DFT results

AgAuZn4 (F-43m, cubic)
functional: r²SCAN
unit cell volume: 357.1 Å³
number of atoms in the cell: 24
volume per atom: 14.88 Å³